First-principles data

* Hf2ZrGaN (Cmcm): r2SCAN meta-GGA field gradient Vzz (Hf) 10.2 ×10²¹ V/m², field gradient's asymmetry (Hf) 0.17, quadrupole coupling size (Hf) 829 MHz, highest NQR line (Hf) 177 MHz, field gradient Vzz (Zr) 12.7 ×10²¹ V/m², field gradient's asymmetry (Zr) 0.14